DFT results

Be₂YLiF₈ (space group I4̄m2, no. 119); HSE06; computed lowest direct bandgap: 10.59 eV; mass per unit volume: 3.29 g/cm3; energy relative to the most stable decomposition products: 22 meV atom⁻¹
Au₃KS₂ (space group P3̄m1, no. 164); HSE06; computed lowest direct bandgap: 2.59 eV
silver cyanide (space group R3m, no. 160); HSE06; computed lowest direct bandgap: 4.68 eV
Sr3Lu2O5Br2 (space group I4/mmm); HSE06; computed lowest direct bandgap: 4.83 eV; mass per unit volume: 6.10 g/cm3; energy relative to the most stable decomposition products: 63 meV atom⁻¹
Tl2Hg3Ge2Te8 (space group P222); HSE06; computed lowest direct bandgap: 1.08 eV
Ti₂Ba₃O₇ (space group I4/mmm, no. 139); HSE06; computed lowest direct bandgap: 3.42 eV
carbon (space group Fd3̄m, no. 227); r2SCAN; computed lowest direct bandgap: 5.89 eV; vs observed: smallest direct gap = 7.3 eV (diamond, Γ25'v to Γ15c)
MoK₂Cl₄ (space group P4/mmm, no. 123); r2SCAN; computed lowest direct bandgap: 2.13 eV